R-3m KSmS2(0001) on F-43m InP(111)A, fit 3; r2SCAN+rVV10 with HSE06 band edges (remark: 4f levels left out); valence band step from InP to KSmS2: -1.67 eV; conduction band step from InP to KSmS2: 0.0394 eV
R-3m KLuS2(10-14) on I-42d CdSnAs2(110); r2SCAN+rVV10 with HSE06 band edges; valence band step from CdSnAs2 to KLuS2: -1.34 eV; conduction band step from CdSnAs2 to KLuS2: 1.75 eV